Computed values

Calculations on a Pr-for-Cd substitution (PrCd) in magnesium cadmium oxide (MgCdO₂) (No. 8) (2a site, fractional coordinates 0.51, 0, 0.51, growth limit where the defect forms most readily) with r²SCAN with HSE06 band edges (remark: further charges may be stable) yield a formation energy in the +1 charge state with the Fermi level at the valence band maximum of -1.75 eV.